AgCd2GaSe4 (I-42m), v_Se center, in the growth regime where the defect forms most readily by r2SCAN+rVV10 with HSE06 band edges → formation energy with Fermi level in mid gap 2.17 eV
CsVO(SO4)2 (P21/c) by r²SCAN → elastic constant (C46) 2.0 GPa
Zr2Zn3In3 (Pmmm) by r²SCAN → mean Bader charge (Zr) 1.23 e, mean Bader charge (Zn) -0.41 e, mean Bader charge (In) -0.41 e
K3Y3TiSe8 (R-3m) by r2SCAN+rVV10 → mean Bader basin volume (K) 21.7 Å³, mean Bader basin volume (Y) 15.1 Å³, mean Bader basin volume (Ti) 10.2 Å³, mean Bader basin volume (Se) 37.9 Å³
LaRu2Ga2 (I4/mmm) by rMS-RPBEl → density of states within about 0.2 eV of the Fermi level 0.747 states/eV per atom
NaCd2InTe4 (I-42m) by HSE → computed least direct gap 1.76 eV, computed band gap with spin-orbit coupling 1.50 eV, computed least direct gap with spin-orbit coupling 1.50 eV
MgCdInBi (Pmmm), -2.4% uniaxial strain parallel to [001] by vdW-DF-C09 → lowest optical phonon at the zone centre (negative if imaginary) 30.69 cm⁻¹
amorphous Ge10As40Te50 (at.%) by r2SCAN+rVV10 (remark: a learned potential made the glass; this method failed its lab check; its conductivities tend to be low) → Allen-Feldman thermal conductivity at 300 K 0.132 W/(m K), thermal diffusivity at 300 K 0.105 mm²/s
RuSnSi2As5 (Pbca) by r2SCAN+rVV10 → density 5.79 g/cm³, energy above competing phases 142 meV/atom, cohesive energy 3.99 eV/atom, states at Fermi level 0.25 per eV per atom
Cu2HfTe3 (C2/m), at 600 K by r²SCAN → cubic forces at classical thermal displacements percent of harmonic 29, four phonon percent of heat carrying phonons scattering 14, tunnelling percent of conductivity 11
Ti2ReAl (Cmcm) by r²SCAN → bulk modulus 180 GPa
Ca2Cu5Zn4 (Fmmm) by r²SCAN → quadrupole coupling size (Zn) 13.6 MHz, highest NQR line (Zn) 4.00 MHz
Cu5Zn4 (I4/mmm) by r²SCAN → resistivity times mean free path along worst axis 7.44 ×10⁻¹⁶ Ω m²
InGa3P2Sb2 (Pm), -4.5% uniaxial strain parallel to [100] by HSE → lowest optical phonon at the zone centre (negative if imaginary) 16.29 cm⁻¹
Y3VO5(OH)3 (P21/m) by r2SCAN+U → magnetisation 0.072 T
CaCuF6 (R-3), +1.6% biaxial strain in the (0001) plane, other dimensions held by r²SCAN → mean distance to the nearest neighbour 1.877 Å, shortest distance from Cu to its first shell of neighbours 1.819 Å, longest distance from Cu to its first shell of neighbours 1.819 Å
zinc oxide (ZnO), ε_biax = +2.4% in the (10-10) plane, all other strains zero by r²SCAN → hole mass (harmonic mean over directions) 0.574 m_e, energy relative to the unstrained cell 13.23 meV/atom, mean in-plane stress, positive in tension 7.154 GPa; vs observed: unstrained ZnO (wurtzite, P63mc): hole mass 0.59 m_e
Au/Cd2SeTe(001) by r2SCAN with HSE06 band edges (remark: this method failed a lab check: a barrier's change between two contacts on one III–V crystal; this method failed a lab check: a barrier's change between two nitrides or other such compounds on Si or Ge) → electron barrier 0.214 eV, hole barrier 0.883 eV
CsCoBr3 (C2/m) by r2SCAN+U+rVV10 → electron density of states mass 15 m_e, effective density of conduction states at 300 K 1.5e+21 per cm³, distance to the next conduction band of its spin 0.00 eV, hole mass 3.6 m_e, hole density of states mass 4.4 m_e, effective density of valence states at 300 K 2.3e+20 per cm³
TlRuCl6 (C2/c) by HSE → computed least direct gap 0.64 eV
La6NTe5 (C2/m) by r2SCAN+rVV10 → mean Bader charge (La) 1.47 e, mean Bader charge (N) -1.94 e, mean Bader charge (Te) -1.38 e
Sr3VPO8 (R3m) by HISS → lowest optical phonon at the zone centre (negative if imaginary) -68.68 cm⁻¹
Ba5Si2N6 (P212121) by TASK → computed band gap 3.02 eV
Rb2GeSi3O9 (P63/m) by r²SCAN → nearest neighbours (Si–O) 1.60 Å, nearest neighbours (Ge–O) 1.88 Å, nearest neighbours (Rb–O) 2.91 Å
RaBi2O6 (P-31m) by PET-MAD-S 1.6 (machine-learned potential) → shear modulus (Hill average) 37.82 GPa, Young's modulus (Hill average) 95.89 GPa, elastic constant C11 157.2 GPa, elastic constant C12 74.49 GPa, elastic constant C13 35.76 GPa, elastic constant C33 74.53 GPa
SrCd2P2 (P-3m1) by r2SCAN with spin–orbit coupling → undoped conductivity over relaxation time (600 K) 3.6e-05 ×10¹⁸ per Ω m s, undoped conductivity over relaxation time (900 K) 0.0041 ×10¹⁸ per Ω m s
ZnPt2Se3 (P-3m1) by HSE → computed band gap 0.00 eV
Cs3Sr2PaS6 (C2/m) by r2SCAN+rVV10 → mean phonon frequency (Cs) 61 cm-1, mean phonon frequency (Sr) 120 cm-1, mean phonon frequency (Pa) 116 cm-1, mean phonon frequency (S) 202 cm-1
LaNiON (Pmmm) by HSE03 → density of states within about 0.4 eV of the Fermi level 0.157 states/eV per atom, highest zone-centre vibration of the computed cell 697.3 cm⁻¹, energy of mixing from LaNiO2 and LaNiN2 in the P4/mmm structure -41.54 meV/atom
scandium chromite (ScCrO3) (R3c), (11-20) surface, on: cation by r²SCAN (remark: with the H2O split) → adsorption energy of H2O on a metal or metalloid ion -2.16 eV, adsorption energy of H2O on a metal or metalloid ion less that of NH3 -0.73 eV
Rb3TlAc2O6 (C2/m) by r²SCAN → volume 19.9 Å³/atom
C18H19Cl2FeN6O3S2 (Cc) by HSE (remark: doubtful: it includes the strain energy of another functional's geometry) → formation energy -0.18 eV/atom